Calculated properties

According to DFT (PBEsol), In4Sn (space group P4/nbm) has a cell volume (10 atoms) of 271.7 Å³ and a volume per atom of 27.17 Å³.

According to r2SCAN meta-GGA, MoMn3B4 (space group Pm) has a cell volume of 72.80 Å³ and a number of atoms in the cell of 8.

According to vdW-DF-cx, cotunnite-type CaH2 (space group Pnma) has a cell volume of 138.7 Å³ and a number of formula units Z of 4.

According to DFT (PBEsol), YPb3 (space group Pm-3m) has a cell volume of 111.1 Å³, a number of atoms in the cell of 4 and a volume per atom of 27.77 Å³.